Calculated properties

Calculations on W5Cr4 [I4/mmm, #139] with SevenNet-0 (machine-learned potential) yield a unit cell volume of 258.8 Å³ and a number of atoms in the cell of 18. Calculations on RbKBi2O4 [C2] with PBEsol yield a unit cell volume (16 atoms) of 319.1 Å³. Calculations on Ag5In [P-6m2] with PET-MAD-S 1.6 (machine-learned potential) yield a unit cell volume of 110.4 Å³ and a number of formula units Z of 1. With r2SCAN, we obtain for NbSi2 [C222, #21] a unit cell volume (36 atoms) of 524.5 Å³ and a volume per atom of 14.57 Å³. Calculations on Zn2TeSO8 [P-4m2] with SevenNet-l3i5 (machine-learned potential) yield a unit cell volume of 279.9 Å³ and a number of atoms in the cell of 12. Calculations on Ni3SeO6 [R3, #146] with PBEsol (remark: not the ground state) yield a unit cell volume (hexagonal axes) of 287.4 Å³, a number of atoms in the cell of 30 and a volume per atom of 9.579 Å³. Calculations on r-BN [R3m, #160] with r2SCAN+rVV10 yield a unit cell volume (hexagonal axes) of 52.86 Å³ and a number of atoms in the cell of 6. Calculations on Ca2N2F [C2/c] with PBEsol yield a unit cell volume (20 atoms) of 290.1 Å³. Calculations on ZrSeS [P3m1, #156] with r2SCAN-L yield a unit cell volume of 75.60 Å³, a number of formula units Z of 1 and a volume per atom of 25.20 Å³. Calculations on LaPt2B [P6222] with r2SCAN yield a unit cell volume (12 atoms) of 213.6 Å³. With PBEsol, we obtain for Dy4SnSiS2 [I-4m2, #119] a unit cell volume of 379.9 Å³ and a number of formula units Z of 2. Calculations on Y2Ni4In3 [Cmce, #64] with r2SCAN yield a unit cell volume (36 atoms) of 647.3 Å³. Calculations on lithium niobite (LiNbO2) with r2SCANh yield a unit cell volume of 75.52 Å³ and a number of atoms in the cell of 8. Calculations on Re3MoO12 [Cmmm, #65] with PBE yield a unit cell volume of 433.7 Å³, a number of atoms in the cell of 32 and a volume per atom of 13.55 Å³. Calculations on LaBiO4 [I41/a] with MS-B86bl yield a unit cell volume (24 atoms) of 369.1 Å³ and a volume per atom of 15.38 Å³. Calculations on Al2PSb [Pmn21] with r2SCAN yield a unit cell volume (8 atoms) of 196.8 Å³ and a volume per atom of 24.60 Å³. With GFN1-xTB (tight binding), we obtain for B20 CoSi a unit cell volume of 91.88 Å³, a number of atoms in the cell of 8 and a volume per atom of 11.48 Å³. Calculations on Na2LiAlF6 [Pna2_1, #33] with r2SCAN+rVV10 yield a unit cell volume of 450.0 Å³ and a number of formula units Z of 4. With r2SCAN, we obtain for YIrAl [P-62m] a unit cell volume (9 atoms) of 171.7 Å³. With LDA, we obtain for V2Co3Ni [Cmmm, #65] a unit cell volume (Z = 2) of 126.0 Å³. With SCAN, we obtain for fcc Zr a unit cell volume of 92.49 Å³ and a number of atoms in the cell of 4. With r2SCAN+rVV10, we obtain for Cs2KAsCl6 [Fm-3m, #225] a unit cell volume (40 atoms) of 1264 Å³. Calculations on Li2LaIrH8 [P-3, #147] with r2SCAN yield a unit cell volume of 112.7 Å³ and a number of atoms in the cell of 12. Calculations on Sr2CaMg9 [R-3m, #166] with r2SCAN yield a unit cell volume (hexagonal axes) of 1043 Å³ and a number of formula units Z of 3. Calculations on CuMnVO4 [Cmcm, #63] with r2SCAN+rVV10 yield a unit cell volume (28 atoms) of 314.7 Å³. With r2SCAN, we obtain for Y2Cr3Ge [C2, #5] a unit cell volume of 239.6 Å³ and a number of atoms in the cell of 12. Calculations on MgLaAu2Zn2 [P-3m1, #164] with r2SCAN yield a unit cell volume (6 atoms) of 122.9 Å³ and a volume per atom of 20.48 Å³. With r2SCAN+rVV10, we obtain for Li2AuBi [F-43m] a unit cell volume (Z = 4) of 301.6 Å³. Calculations on In4As2PSb [I-4, #82] with HISS+SOC yield a unit cell volume of 458.3 Å³ and a number of atoms in the cell of 16. With r2SCAN, we obtain for CaAlGe [P6_3/mmc, #194] a unit cell volume of 269.5 Å³, a number of formula units Z of 4 and a volume per atom of 22.46 Å³. Calculations on ZrSeTe [P6_3mc, #186] with HSE06+D3(BJ) yield a unit cell volume (Z = 2) of 159.2 Å³ and a volume per atom of 26.54 Å³. With r2SCAN, we obtain for zinc-blende HgS a unit cell volume (Z = 4) of 209.4 Å³.